DFT results

the Boltzmann equation for a metal (r²SCAN, scaled by Ziman's formula, with PBEsol's spin-orbit correction) gives Hf₂InP (P6₃/mmc, hexagonal) (spin-orbit: if heavy) a ρph(77 K) from Ziman's formula (r2SCAN, with any SOC correction) of 6.13 μΩ·cm.

the Boltzmann equation for a metal (r²SCAN, scaled by Ziman's formula, with PBEsol's spin-orbit correction) gives Y₂AuTe (Cmcm, orthorhombic) a ρph(77 K) from Ziman's formula (r2SCAN, with any SOC correction) of 13.11 μΩ·cm.

the Boltzmann equation for a metal (r²SCAN, scaled by Ziman's formula, with PBEsol's spin-orbit correction) predicts that Sc₃TeS (P2₁/m, monoclinic) has a ρph(77 K) from Ziman's formula (r2SCAN, with any SOC correction) of 11.81 μΩ·cm.

the Boltzmann equation for a metal (r²SCAN, scaled by Ziman's formula, with PBEsol's spin-orbit correction) gives Ta₂N (tantalum heminitride) (P-31m, trigonal) a ρph(77 K) from Ziman's formula (r2SCAN, with any SOC correction) of 5.38 μΩ·cm.

the Boltzmann equation for a metal (r²SCAN, scaled by Ziman's formula, with PBEsol's spin-orbit correction) gives CsCl-type TaMo (spin-orbit: if heavy) a ρph(77 K) from Ziman's formula (r2SCAN, with any SOC correction) of 0.61 μΩ·cm.

the Boltzmann equation for a metal (r²SCAN, scaled by Ziman's formula, with PBEsol's spin-orbit correction) predicts that Sc₅Sb₄Te (C2/m, monoclinic) (spin-orbit: if heavy) has a ρph(77 K) from Ziman's formula (r2SCAN, with any SOC correction) of 2.73 μΩ·cm.